Formula  Symmetry  Theory  Result
Bi<sub>2</sub>WO<sub>6</sub>  Cmce, orthorhombic  r2SCAN+U  unit cell volume (Z = 4) 485.6 Å³
SrAlSbTe<sub>4</sub>  Pmma, orthorhombic  r2SCAN  unit cell volume (14 atoms) 508.9 Å³; volume per atom 36.35 Å³
Pt<sub>3</sub>SSe<sub>5</sub>  P3m1, trigonal  rev-vdW-DF2  unit cell volume 181.4 Å³; number of formula units Z 1
PbFCl-type BaFI  -  PET-MAD-S 1.6 (machine-learned potential)  unit cell volume (6 atoms) 175.5 Å³; volume per atom 29.24 Å³
SrHfNi10  Pmmm  r2SCAN  unit cell volume (Z = 1) 158.9 Å³
LaRh2Zn4  P42/mnm  r2SCAN  unit cell volume (Z = 2) 237.4 Å³
Ta2Nb2GeP7  P1  PET-OMat-S (machine-learned potential)  unit cell volume (12 atoms) 198.3 Å³
LuAuO<sub>2</sub>  R-3m, rhombohedral  PBEsol  unit cell volume (hexagonal axes, Z = 3) 185.4 Å³
TiCuAgZn  F-43m, cubic  r2SCAN  unit cell volume 234.1 Å³; number of formula units Z 4; volume per atom 14.63 Å³
wurtzite InP  P6<sub>3</sub>mc, hexagonal  GFN1-xTB (tight binding)  unit cell volume 106.8 Å³; number of formula units Z 2
Zn<sub>3</sub>In<sub>2</sub>GaAs<sub>3</sub>Te<sub>3</sub>  Pmm2, orthorhombic  r2SCAN+rVV10  unit cell volume (12 atoms) 325.1 Å³
CaZnSbF  P4/nmm, tetragonal  r2SCAN  unit cell volume 159.4 Å³; number of atoms in the cell 8
BiO(IO<sub>3</sub>)  Pca2<sub>1</sub>, orthorhombic  optB86b-vdW  unit cell volume 356.9 Å³; number of atoms in the cell 24
diamond-structure Pb  Fd-3m  SG4  unit cell volume 329.3 Å³; number of atoms in the cell 8
Be<sub>3</sub>NBi  Pmmm, orthorhombic  PBE  unit cell volume 65.71 Å³; number of atoms in the cell 5
zinc-blende BeSe  -  MACE-MPA-0+D3(BJ) (machine-learned potential)  unit cell volume 137.3 Å³; number of formula units Z 4; volume per atom 17.17 Å³